Within r2SCAN, collinsite (Ca2Mg(PO4)2·2H2O) is found to have a mean net atomic charge of Ca from Bader analysis of 1.66 e, a mean net atomic charge of Mg from Bader analysis of 1.78 e, a mean net atomic charge of H from Bader analysis of 0.65 e, a mean net atomic charge of P from Bader analysis of 3.86 e and a mean net atomic charge of O from Bader analysis of -1.54 e.
C11H11N3O2 in P-1 was studied in r²SCAN+rVV10, where its mean net atomic charge of C from Bader analysis equals 0.22 e, its mean net atomic charge of H from Bader analysis equals 0.08 e, its mean net atomic charge of O from Bader analysis equals -0.53 e and its mean net atomic charge of N from Bader analysis equals -0.76 e.
V2TeSe3 in P-6m2 was studied in r²SCAN+rVV10, where its mean net atomic charge of V from Bader analysis equals 1.30 e, its mean net atomic charge of Te from Bader analysis equals -0.50 e and its mean net atomic charge of Se from Bader analysis equals -0.70 e.
CsZrPS5 in P-1 was studied in r²SCAN+rVV10, where its mean net atomic charge of Cs from Bader analysis equals 0.83 e, its mean net atomic charge of Zr from Bader analysis equals 2.17 e, its mean net atomic charge of P from Bader analysis equals 1.65 e and its mean net atomic charge of S from Bader analysis equals -0.93 e.
Sc5ZrIn2 in Pbam was studied in r2SCAN, where its mean net atomic charge of Sc from Bader analysis equals 0.99 e, its mean net atomic charge of Zr from Bader analysis equals -0.47 e and its mean net atomic charge of In from Bader analysis equals -2.24 e.
Within r²SCAN+rVV10, BaSrPtGe in R3m is found to have a mean net atomic charge of Ba from Bader analysis of 1.01 e, a mean net atomic charge of Sr from Bader analysis of 0.98 e, a mean net atomic charge of Pt from Bader analysis of -1.39 e and a mean net atomic charge of Ge from Bader analysis of -0.60 e.
Sr3CuSb2O9 in C2/m was studied in r²SCAN+U, where its mean net atomic charge of Sr from Bader analysis equals 1.64 e, its mean net atomic charge of Cu from Bader analysis equals 1.34 e, its mean net atomic charge of Sb from Bader analysis equals 3.06 e and its mean net atomic charge of O from Bader analysis equals -1.38 e.
Within r2SCAN, Eu3TcO6 in R-3 is found to have a mean net atomic charge of Eu from Bader analysis of 1.90 e, a mean net atomic charge of Tc from Bader analysis of 2.11 e and a mean net atomic charge of O from Bader analysis of -1.30 e.
Within r2SCAN, Ni7Au2 in P-31m is found to have a mean net atomic charge of Ni from Bader analysis of 0.12 e and a mean net atomic charge of Au from Bader analysis of -0.40 e.
CsRbSnTeSe2 in C2/m was studied in r²SCAN+rVV10, where its mean net atomic charge of Cs from Bader analysis equals 0.80 e, its mean net atomic charge of Rb from Bader analysis equals 0.81 e, its mean net atomic charge of Sn from Bader analysis equals 1.13 e, its mean net atomic charge of Te from Bader analysis equals -0.87 e and its mean net atomic charge of Se from Bader analysis equals -0.94 e.
C10H10O2S2 in P2_1 was studied in r²SCAN+rVV10, where its mean net atomic charge of C from Bader analysis equals -0.09 e, its mean net atomic charge of H from Bader analysis equals 0.08 e, its mean net atomic charge of O from Bader analysis equals -1.39 e and its mean net atomic charge of S from Bader analysis equals 1.44 e.
Within r2SCAN, SrNi6Cu6 in Immm is found to have a mean net atomic charge of Sr from Bader analysis of 1.32 e, a mean net atomic charge of Ni from Bader analysis of -0.22 e and a mean net atomic charge of Cu from Bader analysis of 0.00 e.
Within r2SCAN, Rb2AcF6 in Immm is found to have a mean net atomic charge of Rb from Bader analysis of 0.92 e, a mean net atomic charge of Ac from Bader analysis of 2.52 e and a mean net atomic charge of F from Bader analysis of -0.73 e.
Within r2SCAN, LaMn3Ge2 in P6_3/mmc is found to have a mean net atomic charge of La from Bader analysis of 1.49 e, a mean net atomic charge of Mn from Bader analysis of 0.34 e and a mean net atomic charge of Ge from Bader analysis of -1.26 e.
FePt12Al3 in P4/mmm was studied in r2SCAN, where its mean net atomic charge of Fe from Bader analysis equals 1.05 e, its mean net atomic charge of Pt from Bader analysis equals -0.63 e and its mean net atomic charge of Al from Bader analysis equals 2.17 e.
CaCuAs2 in Cmcm was studied in r2SCAN, where its mean net atomic charge of Ca from Bader analysis equals 1.45 e, its mean net atomic charge of Cu from Bader analysis equals 0.06 e and its mean net atomic charge of As from Bader analysis equals -0.76 e.
LaCo2Zn in R3m was studied in r2SCAN, where its mean net atomic charge of La from Bader analysis equals 1.40 e, its mean net atomic charge of Co from Bader analysis equals -0.50 e and its mean net atomic charge of Zn from Bader analysis equals -0.39 e.
CuNi2SbO6 in P1 was studied in r²SCAN+U, where its mean net atomic charge of Cu from Bader analysis equals 1.28 e, its mean net atomic charge of Ni from Bader analysis equals 1.40 e, its mean net atomic charge of Sb from Bader analysis equals 3.00 e and its mean net atomic charge of O from Bader analysis equals -1.18 e.
Within r2SCAN, norsethite BaMg(CO3)2 in R-3c is found to have a mean net atomic charge of Ba from Bader analysis of 1.69 e, a mean net atomic charge of Mg from Bader analysis of 1.79 e, a mean net atomic charge of C from Bader analysis of 2.37 e and a mean net atomic charge of O from Bader analysis of -1.37 e.
Cs3BaPb2Br9 in P-3m1 was studied in r²SCAN+rVV10, where its mean net atomic charge of Cs from Bader analysis equals 0.89 e, its mean net atomic charge of Ba from Bader analysis equals 1.54 e, its mean net atomic charge of Pb from Bader analysis equals 1.20 e and its mean net atomic charge of Br from Bader analysis equals -0.73 e.
SnAs3 in R-3m was studied in r2SCAN, where its mean net atomic charge of Sn from Bader analysis equals 0.69 e and its mean net atomic charge of As from Bader analysis equals -0.23 e.
Within r2SCAN, Sm3Rh in Pnma is found to have a mean net atomic charge of Sm from Bader analysis of 0.75 e and a mean net atomic charge of Rh from Bader analysis of -2.25 e.
TiPtSi in F-43m was studied in r2SCAN, where its mean net atomic charge of Ti from Bader analysis equals 1.60 e, its mean net atomic charge of Pt from Bader analysis equals -1.92 e and its mean net atomic charge of Si from Bader analysis equals 0.33 e.
Within r2SCAN, HoS in Fm-3m is found to have a mean net atomic charge of Ho from Bader analysis of 1.66 e and a mean net atomic charge of S from Bader analysis of -1.66 e.